Simulation summary

We ran HSE06@PBE on InAlO3 (space group Cm) (+1.6% biaxial strain in the (010) plane, other dimensions held) and found that its calculated band gap is 3.42 eV.
When SrCaPd<sub>4</sub>P<sub>4</sub> (space group Cmmm, orthorhombic) is calculated with WC, the density of states within about 0.4 eV of the Fermi level is 0.379 states/eV per atom.
When Rb<sub>2</sub>AuTl (space group Fm-3m, cubic) is calculated with DFT (PBEsol), the volume is 36.1 Å³/atom.
We ran rev-vdW-DF2 on (SCl<sub>2</sub>)(I<sub>2</sub>) (space group P2/c, monoclinic) and found that its density is 3.54 g/cm³ and its energy above competing phases is 82 meV/atom.
When PtCoNi<sub>2</sub>Si<sub>8</sub> (space group P4mm, tetragonal) is calculated with PET-OMat-S (machine-learned potential), the lowest optical phonon at the zone centre (negative if imaginary) is 73.58 cm⁻¹.
When KAg2TaSe4 (space group Ama2) is calculated with r2SCAN+rVV10, the energy of formation is -0.73 eV/atom.
We ran DFT (r2SCAN) on Ta<sub>2</sub>H<sub>7</sub>SiAs<sub>3</sub>O<sub>18</sub> (space group P1, triclinic) and found that its static permittivity is 11.7.
When Li2PdCl6 (space group C2) is calculated with r2SCAN+rVV10, the volume is 21.1 Å³/atom.
We ran DFT (r2SCAN) on Y<sub>2</sub>NiAu (space group Amm2, orthorhombic) (treated as non-magnetic) and found that its shear modulus is 26.5 GPa and its Young's modulus is 72.2 GPa.
We ran DFT (PBE) on hexagonal Na3P (space group P63/mmc) and found that its hole mass (harmonic mean over directions) is 0.251 m_e.
When ThCr2Si2-type BaRu2As2 (space group I4/mmm) is calculated with DFT (PBE), the density is 7.49 g/cm³, the energy above competing phases is -139 meV/atom, the cohesive energy is 4.96 eV/atom and the states at Fermi level is 0.35 per eV per atom.
We ran DFT (PBEsol) on zinc-blende ZnSe (space group F-43m) and found that its calculated band gap is 1.24 eV. Experimentally, it has a band gap of 2.7 eV (zincblende, 298 K).